Simulation summary

chalcopyrite In0.5Al0.5As
functional: HSE06
calculated least direct gap: 1.57 eV
density: 4.76 g/cm³
energy above competing phases: 3 meV/atom

SrZn2AsN (Cmcm)
functional: r²SCAN
electrons per atom (filled shells, Zn 3d): 10
band centre from the valence band top (filled shells, Zn 3d): -7.58 eV
electrons per atom (filled shells, As 4s): 1.8
band centre from the valence band top (filled shells, As 4s): -11.40 eV
electrons per atom (filled shells, As 4p): 4.7
band centre from the valence band top (filled shells, As 4p): -3.30 eV

GdNi(SO4)(OH)3 (Pnma)
functional: r2SCAN+U
field gradient Vzz (Gd): -29.4 ×10²¹ V/m²
field gradient's asymmetry (Gd): 0.09
quadrupole coupling size (Gd): 904 MHz
highest NQR line (Gd): 453 MHz
field gradient Vzz (Ni): 6.10 ×10²¹ V/m²
field gradient's asymmetry (Ni): 0.44

BaAg2SnTeSe3 (P1)
functional: r2SCAN+rVV10 and r2SCAN
remark: signs depend on the cell's orientation
piezoelectric strain coefficient (d11): 10.7 pC/N
piezoelectric strain coefficient (d12): -5.9 pC/N
piezoelectric strain coefficient (d13): -1.1 pC/N
piezoelectric strain coefficient (d14): -5.9 pC/N
piezoelectric strain coefficient (d15): -0.3 pC/N
piezoelectric strain coefficient (d16): -3.5 pC/N

Pt5Ag7 (Pm)
functional: r2SCAN, for the best-conducting or the mean polarisation
remark: above a zero of ε1 at 7.00 eV that is too damped to count
energy of the lowest plasmon for the best-conducting or the mean polarisation: 22.61 eV

Sc3MoO7 (C2221)
functional: r2SCAN+U
energy above hull: 78 meV/atom
density: 4.54 g/cm³

Mn4Fe2Ga3 (P-3m1)
functional: r²SCAN
width of the hyperbolic range of photon energy: 0.00 eV
chroma C*: 3
lightness L*: 76
redness a*: 1
yellowness b*: 3
least plasma energy over polarisations: 4.93 eV

zinc blende beryllium telluride, on the r2SCAN structure
functional: DD-r2SCANH with spin-orbit coupling
calculated least direct gap: 4.47 eV
measured: smallest direct gap = 4.1 eV (298 K)